r2SCAN gives GeSi7O16 in P3121 (at 600 K) an a-axis phonon thermal conductivity κ_ph of 2.0 W/mK, a LTC along the b-axis of 2.0 W/mK and a lattice thermal conductivity κ_l in the c direction of 3.1 W/mK. HSE12 gives Ni12AlAgCu2 in P-1 ((010)-plane biaxial strain: +3%) a density of states within about 0.4 eV of the Fermi energy of 0.187 states/eV per atom, an electron spin polarization in an energy window around E_F of 10.74 % and a largest on-site spin moment of 0.973 Bohr magnetons.